Sc2AgGa3 [Fmmm] by r2SCAN -> electronic DOS at the Fermi energy 0.55 per eV per atom
SrMoCoP2 [I-4m2] by r2SCAN -> electronic DOS at the Fermi energy 0.64 per eV per atom
Zr2Ni3Si5 [Ibam] by r2SCAN -> electronic DOS at the Fermi energy 0.23 per eV per atom
orthorhombic BaNiCuAl5 [#44] by r2SCAN -> electronic DOS at the Fermi energy 0.29 per eV per atom